* Cs2PdTe2 (space group Immm): MS1 volume of the conventional unit cell (Z = 2) 397.5 Å³
* Ba₃CaS₄ (space group P4/mmm): PET-OMat-S (machine-learned potential) volume of the conventional unit cell 251.4 Å³, number of formula units Z 1, volume per atom 31.42 Å³
* In₂S₂Se₂Zn (space group C2): optB86b-vdW volume of the conventional unit cell (Z = 2) 356.2 Å³
* Cu₃Ta₄ (space group P6/mmm): DFT (r2SCAN) volume of the conventional unit cell 106.0 Å³, number of formula units Z 1
* CuGe₂Zr (space group P4/nmm): DFT-LDA volume of the conventional unit cell 126.6 Å³, number of atoms in the cell 8
* C₇Y₄ (space group P2₁/c): r2SCAN+rVV10 volume of the conventional unit cell (22 atoms) 316.1 Å³, volume per atom 14.37 Å³
* BaLa2SnO6 (space group R3): MACE-MPA-0 (machine-learned potential) volume of the conventional unit cell (hexagonal axes, 30 atoms) 524.0 Å³
* hexagonal lanthanum oxide: MACE-MPA-0+D3(BJ) (machine-learned potential) volume of the conventional unit cell 80.51 Å³, number of atoms in the cell 5, volume per atom 16.10 Å³
* Pb₃S₄Sn (space group P4/mmm): DFT (PBEsol) volume of the conventional unit cell 201.8 Å³, number of atoms in the cell 8, volume per atom 25.22 Å³
* Al₄Ga₃La₂Zn (space group P-4m2): AM05 volume of the conventional unit cell (10 atoms) 197.7 Å³, volume per atom 19.77 Å³
* AgBr (space group F-43m): vdW-DF-cx volume of the conventional unit cell 241.1 Å³, number of formula units Z 4
* dichromium pentoxide (space group Pmmn): r2SCAN+U volume of the conventional unit cell 185.2 Å³, number of formula units Z 2, volume per atom 13.23 Å³